According to r²SCAN+SOC, holes in ScPSe$_{2}$S$_{2}$ (P$\bar{1}$) has a highest power factor normalised by the relaxation time at 300 K of 16 ×10¹⁰ W/(m K² s), a highest power factor normalised by the relaxation time at 600 K of 32 ×10¹⁰ W/(m K² s) and a highest power factor normalised by the relaxation time at 900 K of 42 ×10¹⁰ W/(m K² s).
According to DFT-r2SCAN, W$_{6}$VTa$_{3}$ (P2$_{1}$/m) has a plasma energy ħω_p of 6.11 eV, a Fermi velocity v$_{F}$ (rms) of 6.93 ×10⁵ m/s, an interconnect figure of merit ρλ of 9.93 ×10⁻¹⁶ Ω m², a lowest free-carrier plasma energy of 6.01 eV, a maximum plasma frequency of 6.31 eV and a product of resistivity and electron mean free path along the most favourable axis of 9.47 ×10⁻¹⁶ Ω m².
At the DFT-r2SCAN level, Cr$_{4}$SiSe$_{8}$ (F$\bar{4}$3m) shows a NN Si–Se separation of 2.33 Å and a NN Cr–Se separation of 2.46 Å.
At the G0W0 from r²SCAN level, BiIn2S4 (Imma) shows a band narrowing at E$_{F}$ from r2SCAN to G0W0 of -7 %, a G0W0 occupied bandwidth (r2SCAN starting point) of 8.22 eV and a quasiparticle renormalization factor Z at E$_{F}$ from G₀W₀ on top of r²SCAN of 0.69.
At the r²SCAN+rVV10 level, GeTe2 (Ibam) shows an average Bader volume of Ge of 19.0 Å3 and an average Bader volume of Te of 42.3 Å3.
According to DFT-PBEsol, Pb$_{5}$S$_{2}$Te$_{3}$ (R$\bar{3}$m) has a V/N of 30.1 Å3/atom.
According to r²SCAN+rVV10, EuKPS$_{4}$ (Pnma) has an onset of opposite-spin states below the top of the valence band of 2.43 eV and a conduction band edge splitting ΔE$_{c}$ between spin channels of 0.05 eV.
According to DFT-HSE06, C$_{10}$H$_{22}$Br$_{2}$N$_{2}$ (C2/c) has a calculated bandgap of 6.22 eV.